{"compound": "double perovskite La₂MgZrO₆", "method": "r2SCAN", "magnitude of the Mg quadrupole coupling constant [MHz]": 0.853, "highest-frequency Mg NQR line [MHz]": 0.228, "Vzz at the Zr nucleus [×10²¹ V/m²]": -1.88, "EFG asymmetry (Zr)": 0.90, "magnitude of the Zr quadrupole coupling constant [MHz]": 8.01, "highest-frequency Zr NQR line [MHz]": 2.15}
{"compound": "orthorhombic Ti₂TaNb₂B₆", "space_group": "Cmmm", "method": "r2SCAN", "magnitude of the Ta quadrupole coupling constant [MHz]": 973, "highest-frequency Ta NQR line [MHz]": 193, "Vzz at the Nb nucleus [×10²¹ V/m²]": 3.15, "EFG asymmetry (Nb)": 0.99, "magnitude of the Nb quadrupole coupling constant [MHz]": 24.4, "highest-frequency Nb NQR line [MHz]": 3.72}
{"compound": "tetragonal Ti₂AuIn", "space_group": "P4/mmm", "method": "r2SCAN", "magnitude of the In quadrupole coupling constant [MHz]": 264, "highest-frequency In NQR line [MHz]": 44.0}
{"compound": "monoclinic Sr₂Pd₆InSi", "space_group": "C2/m", "method": "r2SCAN", "magnitude of the In quadrupole coupling constant [MHz]": 482, "highest-frequency In NQR line [MHz]": 80.1, "Vzz at the Si nucleus [×10²¹ V/m²]": -4.75, "EFG asymmetry (Si)": 0.09}
{"compound": "orthorhombic MgPdZn", "space_group": "Imma", "method": "r2SCAN", "magnitude of the Pd quadrupole coupling constant [MHz]": 180, "highest-frequency Pd NQR line [MHz]": 53.8, "Vzz at the Zn nucleus [×10²¹ V/m²]": -7.80, "EFG asymmetry (Zn)": 0.61, "magnitude of the Zn quadrupole coupling constant [MHz]": 23.0, "highest-frequency Zn NQR line [MHz]": 6.49}
{"compound": "orthorhombic ScZnGaSn", "space_group": "Pmmm", "method": "r2SCAN", "magnitude of the Zn quadrupole coupling constant [MHz]": 7.40, "highest-frequency Zn NQR line [MHz]": 2.21, "Vzz at the Ga nucleus [×10²¹ V/m²]": 7.44, "EFG asymmetry (Ga)": 0.58, "magnitude of the Ga quadrupole coupling constant [MHz]": 30.8, "highest-frequency Ga NQR line [MHz]": 16.2}
{"compound": "Li2CaThCl8", "space_group": "P-1", "method": "r2SCAN+rVV10", "magnitude of the Ca quadrupole coupling constant [MHz]": 2.69, "highest-frequency Ca NQR line [MHz]": 0.545, "Vzz at the Th nucleus [×10²¹ V/m²]": 25.2, "EFG asymmetry (Th)": 0.17, "magnitude of the Th quadrupole coupling constant [MHz]": 1892, "highest-frequency Th NQR line [MHz]": 564}
{"compound": "tetragonal CaScHfPt₂", "space_group": "I-4m2", "method": "r2SCAN", "magnitude of the Sc quadrupole coupling constant [MHz]": 17.6, "highest-frequency Sc NQR line [MHz]": 3.77, "EFG asymmetry (Hf)": 0.00}
{"compound": "trigonal Ba₂SrBi₂", "space_group": "P-3m1", "method": "r2SCAN+rVV10", "magnitude of the Sr quadrupole coupling constant [MHz]": 25.1, "highest-frequency Sr NQR line [MHz]": 4.18, "Vzz at the Bi nucleus [×10²¹ V/m²]": -5.71, "EFG asymmetry (Bi)": 0.00, "magnitude of the Bi quadrupole coupling constant [MHz]": 58.2, "highest-frequency Bi NQR line [MHz]": 9.71}
{"compound": "rhombohedral InZrTe₂", "space_group": "R3m", "method": "r2SCAN+rVV10", "magnitude of the Zr quadrupole coupling constant [MHz]": 17.3, "highest-frequency Zr NQR line [MHz]": 5.20}
{"compound": "Ni(OH)2", "space_group": "P-3m1", "method": "r2SCAN+U+rVV10", "magnitude of the O quadrupole coupling constant [MHz]": 7.12, "highest-frequency O NQR line [MHz]": 2.14, "Vzz at the H nucleus [×10²¹ V/m²]": 4.26, "EFG asymmetry (H)": 0.00, "magnitude of the H quadrupole coupling constant [MHz]": 0.294, "highest-frequency H NQR line [MHz]": 0.221}
{"compound": "orthorhombic CaGdCuS₃", "space_group": "Cmcm", "method": "r2SCAN", "magnitude of the Gd quadrupole coupling constant [MHz]": 160, "highest-frequency Gd NQR line [MHz]": 80.9, "Vzz at the Cu nucleus [×10²¹ V/m²]": 1.15, "EFG asymmetry (Cu)": 0.64, "magnitude of the Cu quadrupole coupling constant [MHz]": 6.12, "highest-frequency Cu NQR line [MHz]": 3.26}
{"compound": "monoclinic Ta₂CrMn₈Al", "space_group": "Cm", "method": "r2SCAN", "magnitude of the Al quadrupole coupling constant [MHz]": 2.94, "highest-frequency Al NQR line [MHz]": 0.873}
{"compound": "triclinic C₂₆H₁₈Cl₂N₂Pd", "space_group": "P-1", "method": "r2SCAN+rVV10", "magnitude of the Cl quadrupole coupling constant [MHz]": 38.0, "highest-frequency Cl NQR line [MHz]": 19.0}
{"compound": "orthorhombic MoCoP", "space_group": "Pnma", "method": "r2SCAN", "magnitude of the Co quadrupole coupling constant [MHz]": 12.5, "highest-frequency Co NQR line [MHz]": 2.56, "Vzz at the P nucleus [×10²¹ V/m²]": -2.08, "EFG asymmetry (P)": 0.53}
{"compound": "monoclinic LaMg₃Pd", "space_group": "P2₁/m", "method": "r2SCAN", "magnitude of the Pd quadrupole coupling constant [MHz]": 170, "highest-frequency Pd NQR line [MHz]": 48.5}
{"compound": "cubic V₃Zn₂C", "space_group": "P4₁32", "method": "r2SCAN", "magnitude of the Zn quadrupole coupling constant [MHz]": 6.53, "highest-frequency Zn NQR line [MHz]": 1.96, "Vzz at the C nucleus [×10²¹ V/m²]": -0.48, "EFG asymmetry (C)": 0.00}
{"compound": "monoclinic CdC₄N₂H₄Cl₂", "space_group": "C2/m", "method": "r2SCAN+rVV10", "magnitude of the N quadrupole coupling constant [MHz]": 4.07, "highest-frequency N NQR line [MHz]": 3.54, "Vzz at the H nucleus [×10²¹ V/m²]": 2.75, "EFG asymmetry (H)": 0.06, "magnitude of the H quadrupole coupling constant [MHz]": 0.190, "highest-frequency H NQR line [MHz]": 0.145}
{"compound": "orthorhombic CuHgSBr", "space_group": "Pmma", "method": "r2SCAN+rVV10", "magnitude of the S quadrupole coupling constant [MHz]": 14.6, "highest-frequency S NQR line [MHz]": 7.52}
{"compound": "tetragonal TaMn₂FeC", "space_group": "P4/mmm", "method": "r2SCAN", "magnitude of the Mn quadrupole coupling constant [MHz]": 22.5, "highest-frequency Mn NQR line [MHz]": 6.74, "Vzz at the Fe nucleus [×10²¹ V/m²]": -1.90, "EFG asymmetry (Fe)": 0.00, "Vzz at the C nucleus [×10²¹ V/m²]": 0.56, "EFG asymmetry (C)": 0.00}
{"compound": "orthorhombic CsKCuSb", "space_group": "Cmcm", "method": "r2SCAN+rVV10", "magnitude of the K quadrupole coupling constant [MHz]": 0.749, "highest-frequency K NQR line [MHz]": 0.403, "Vzz at the Cu nucleus [×10²¹ V/m²]": -9.01, "EFG asymmetry (Cu)": 0.08, "magnitude of the Cu quadrupole coupling constant [MHz]": 47.9, "highest-frequency Cu NQR line [MHz]": 24.0}
{"compound": "monoclinic CoTiF₆", "space_group": "C2/m", "method": "r2SCAN+U", "magnitude of the Ti quadrupole coupling constant [MHz]": 1.04, "highest-frequency Ti NQR line [MHz]": 0.208}
{"compound": "trigonal CaTiTeO₆", "space_group": "P-31c", "method": "r2SCAN", "magnitude of the Ti quadrupole coupling constant [MHz]": 13.0, "highest-frequency Ti NQR line [MHz]": 2.78, "Vzz at the Te nucleus [×10²¹ V/m²]": 1.42, "EFG asymmetry (Te)": 0.00, "Vzz at the O nucleus [×10²¹ V/m²]": 9.12, "EFG asymmetry (O)": 0.30}
{"compound": "hexagonal Hf₃NiPt₂Zn₃", "space_group": "P-62m", "method": "r2SCAN", "magnitude of the Ni quadrupole coupling constant [MHz]": 5.44, "highest-frequency Ni NQR line [MHz]": 2.72, "Vzz at the Zn nucleus [×10²¹ V/m²]": 0.84, "EFG asymmetry (Zn)": 0.86, "magnitude of the Zn quadrupole coupling constant [MHz]": 2.48, "highest-frequency Zn NQR line [MHz]": 0.670}